1. amorphous Hf54Si27Zr19 oxide: r2SCAN+rVV10 (remark: a learned potential made the glass) average Born dynamical charge of hafnium 4.81 e, average Born dynamical charge of oxygen -2.24 e, average Born dynamical charge of silicon 3.55 e, average Born dynamical charge of zirconium 4.90 e
2. ScIn2S4 [Imma, #74], Ga atom occupying an In lattice site (4-fold site), 1 in every 8 substituted: PBEsol density of electronic states g(E) within roughly 0.4 eV on either side of the Fermi level 0.380 states/eV per atom
3. FeCo5Ge3 [P63/mcm, #193]: PET-OMat-S (machine-learned potential) (remark: without LO-TO splitting) top zone-centre optical mode 314 cm^-1
4. NbSe2(0001) [P63/mmc] on a Ra(110) [Im-3m] substrate: r2SCAN+rVV10 ideal work of separation (W_sep) 1.79 J m⁻², shortest interatomic distance across the interface 3.06 Å, contact potential across the interface 3.41 eV
5. BaMg2F6 [P4/mmm], (100) surface, ending in Mg2F4 over BaF2, from the bulk band edges: r2SCAN surface electron affinity 0.30 eV
6. barium pyrophosphate [C2/m, #12]: MACE-MPA-0+D3(BJ) (machine-learned potential) lowest zone-centre optic mode frequency (negative when imaginary) -64.90 cm^-1
7. TiRh6In5 [Cmmm, #65]: r2SCAN formation energy -0.60 eV per atom
8. rubidium triborate [P212121, #19]: r2SCAN Pugh's ratio B/G 1.35, longitudinal elastic wave velocity (v_l) 4.13 km s⁻¹, transverse acoustic velocity 2.52 km s⁻¹, v_m 2.78 km s⁻¹, Debye temperature θ_D 357 K, minimum lattice contribution to the thermal conductivity 0.95 W/(m K)